{"formula": "MoRe2B", "sg": "Cmcm", "xc": "PBEsol", "resistivity of a square wire of width 8 nm at room temperature [uOhm cm]": 38.6}